DFT results

Q: What does LDA give for NaLi2Au (Fm-3m, #225)?
A: The enthalpy of formation is -0.3 eV atom⁻¹.

Q: What does rev-vdW-DF2 give for GeICl (Pmmn, #59)?
A: The net spin moment is 0.0 μB/atom.